We ran r2SCAN on rhombohedral Ag6Sn (space group R-3m) and found that its CIELAB lightness L* is 84, its CIELAB red-green coordinate a* is 4, its CIELAB b* (+ yellow, − blue) is 3 and its CIELAB chroma is 5.
We ran r2SCAN+rVV10 on triclinic C12H10Cl2CsN2O4 (space group P-1) and found that its exfoliation energy per unit area is 14.1 meV/Å^2, its energy per atom required to isolate a layer from the bulk is 14 meV per atom, its depth of the monolayer valence band maximum below the vacuum level is 4.68 eV and its electron affinity (EA) of a single layer is 4.16 eV.
When tetragonal AlAuMg2Se4 (space group I-42m) is calculated with r2SCAN+rVV10, the conduction-band effective mass parallel to the ab plane is 0.18 m₀ and the electron effective mass along the c axis is 0.20 m₀.
We ran r2SCAN+rVV10 on ZrN(100) on Lu2Si2O7(010), fit 2 (remark: this method failed a lab check: work of separation) and found that its separation work is 1.60 J/m^2.
When tetragonal Ba2PdSr2 (space group P4/mmm) is calculated with r2SCAN, the formation energy is -0.3 eV atom⁻¹.
We ran PET-MAD-S 1.6 (machine-learned potential) on a Ge_{Ga} center in orthorhombic CaGa2Mg5 (space group Immm) (1/6 substitution) and found that its ΔE_sub is -0.3 eV.
When tetragonal CuGaMg4 (space group I422) (under biaxial strain of -1.5% in the (100) plane) is calculated with r2SCAN, the N(E) within ~0.2 eV of EF is 0.357 states/eV per atom and the mean biaxial stress (tension positive) is -0.880 GPa.
We ran r2SCAN+rVV10 on monoclinic Mg2PaRb3Se6 (space group C2/m) and found that its a-axis hole effective mass is 0.91 m₀, its hole mass along the b-axis is 0.94 m₀ and its hole effective mass mh* normal to the (001) plane is 7.8 m₀.
We ran r2SCAN on La2Y2Ru (space group C2/m) and found that its bare plasma frequency ωpl is 2.12 eV, its square root of the mean-square Fermi velocity is 2.47 ×10⁵ m/s, its resistivity–mean free path product (ρλ) is 28.7 ×10⁻¹⁶ Ω m², its lowest plasma frequency ωp is 1.79 eV, its plasma frequency along the direction where it is highest is 2.39 eV and its best-axis ρλ is 22.4 ×10⁻¹⁶ Ω m².
We ran r2SCAN on SnGeSi2 (space group I-42d) (at 300 K) and found that its lattice thermal conductivity along the a axis within a single 100 nm grain is 14 W/m-K, its grain-interior phonon thermal conductivity parallel to b at 100 nm grain size is 14 W/m-K and its single-grain lattice thermal conductivity κl (c axis, 100 nm grain) is 12 W/m-K.
We ran dielectric-dependent PBE0 on the 4H-SiC–a-Si0.8Dy0.2O1.9 interface (remark: a learned potential made the glass; 4f levels left out) and found that its calculated forbidden gap width of the dielectric is 8.268 eV.
We ran r2SCAN+rVV10 on an excess electron self-trapped as a small polaron in orthorhombic BiCuS2 (space group Pnma) (remark: no self-trapped carrier was found) and found that its polaron stabilization energy is 0.00 eV.
We ran r2SCAN+rVV10 on LiGa(111) on YNi2(111) and found that its separation work is 2.31 J/m^2 and its closest atomic contact across the interface is 2.36 Å.
When rhombohedral Cu3Ni3S8 (space group R-3m) is calculated with r2SCAN, the elastic shear modulus is 35.1 GPa, the Young's modulus is 94.9 GPa, the Poisson's ratio σ is 0.35, the density is 4.70 g cm⁻³, the bulk modulus is 107 GPa and the universal anisotropic index is 0.56.
We ran HSE06 with r2SCAN's spin-orbit shift on a bilayer with WTe2 on top of Mo0.75W0.25Se2 and found that its calculated energy gap of the bottom layer is 1.776 eV and its calculated energy gap of the top layer is 1.139 eV.
We ran r2SCAN+rVV10 on Ta0.69Al0.26Ga0.05Ox glass (remark: a learned potential made the glass) and found that its harmonic phonon specific heat at 100 K is 0.138 J/(g K), its harmonic phonon specific heat at 150 K is 0.206 J/(g K), its harmonic phonon specific heat at 200 K is 0.261 J/(g K), its harmonic phonon specific heat at 250 K is 0.303 J/(g K), its harmonic phonon specific heat at 300 K is 0.335 J/(g K) and its harmonic phonon specific heat at 400 K is 0.379 J/(g K).
When a V_{S} center in 2H-tungsten(IV) sulfide is calculated with HSE06 (remark: shallow levels aren't counted), the highest charge state in which the defect is stable is 0 e and the minimum stable charge is -1 e.
We ran r2SCAN on P on Si's site next to P on Si's site in β-Si3N4 (space group P63/m) and found that its binding energy Eb (P_{Si}[+] + P_{Si}[+] -> (P_{Si}-P_{Si})[2+], positive if bound) is -0.69 eV, its binding energy Eb (P_{Si}[-] + P_{Si}[+] -> (P_{Si}-P_{Si})[0], positive if bound) is 1.54 eV and its binding energy Eb (P_{Si}[-] + P_{Si}[-] -> (P_{Si}-P_{Si})[2-], positive if bound) is 0.40 eV.
When La2MnTiS6 (space group P21/c) is calculated with r2SCAN, the mean vibrational wavenumber of the La sublattice is 99 cm^-1, the mean vibrational wavenumber of the Mn sublattice is 138 cm^-1, the mean vibrational wavenumber of the Ti sublattice is 189 cm^-1 and the mean vibrational wavenumber of the S sublattice is 222 cm^-1.
We ran r2SCAN on hexagonal Sb3SiTi5 (space group P6_3/mcm) and found that its mean imaginary dielectric constant ε₂ due to interband transitions at wavelengths of 800 to 2500 nm is 44.
When tetragonal Al4BaC2N2 (space group P4_2/m) is calculated with HSEsol, the calculated lowest direct bandgap is 1.75 eV, the density is 4.39 g cm⁻³ and the E_hull (compound itself excluded from the hull) is 114 meV per atom.
We ran PBEsol on tetragonal Br5ClCs2Ti(100) surface (space group I4mm) (3.7 Å thick film) and found that its calculated direct band gap is 1.768 eV.
When ZrF4 (space group I41/amd) is calculated with HSE06, the calculated band-gap energy is 8.1 eV.
When monoclinic CaO8V4(001) surface (space group Cm) (half a plane of O termination above O and Ca) is calculated with r2SCAN, the vacuum work function is 3.7 eV.
We ran r2SCAN shifted to the HSE06 gap on monoclinic AlO4Ru (space group P2_1/c) and found that its calculated absorption onset energy minus bandgap is 0.12 eV, its direct absorption edge (α = 10 μm⁻¹) is 2.07 eV, its direct optical absorption coefficient α at λ = 589 nm is 17 per μm and its ideal PCE at 0.5 μm absorber thickness (direct transitions only) is 23.2 %.
When a V_{Sb} center in monoclinic InSbSe (space group Cm) (Wyckoff position 2a (0.68, 0, 0.56)) is calculated with HSE06, the (+/0) thermodynamic transition level above the valence band edge is 0.18 eV, the (+/0) thermodynamic transition level below the conduction band edge is 1.33 eV, the (0/-) thermodynamic transition level above the valence band edge is 1.00 eV and the (0/-) thermodynamic transition level below the conduction band edge is 0.52 eV.
When the B-terminated AlB2(10−14)/CoAl(110) interface is calculated with r2SCAN+rVV10, the ideal work of separation (W_sep) is 3.25 J/m^2, the metal–substrate work of adhesion Wa (not exceeding 2σ_metal) is 3.25 J/m^2, the equilibrium wetting angle θeq is 78 degrees and the interlayer distance at the interface is 1.52 Å.
We ran PET-OMat-S (machine-learned potential) on trigonal Fe7Pt2 (space group P-31m) and found that its minimum optical phonon frequency ω_min at the Γ point (imaginary modes negative) is 30.82 cm^-1.
We ran r2SCAN on the (100) surface of TiV2N (space group P4/nmm) (ending in TiV2N over TiV2N) and found that its outward displacement of the outermost V atoms relative to the slab centre is -0.03 Å, its outward displacement of the outermost Ti atoms relative to the slab centre is -0.18 Å and its outward displacement of the outermost N atoms relative to the slab centre is -0.10 Å.
When Na4FeU3N8 (space group C2/m) is calculated with r2SCAN, the max. atomic-sphere spin moment ms is 3.29 μ_B.
When tetragonal Al2PdRu (space group P4/mmm) is calculated with r2SCAN, the calculated band-gap energy is 0.0 eV.
When ZrPtGe(100) on hexagonal Co(10-10) is calculated with r2SCAN+rVV10, the separation work is 3.94 J/m^2, the closest atomic contact across the interface is 2.49 Å and the work function of the film minus that of the substrate is -1.18 eV.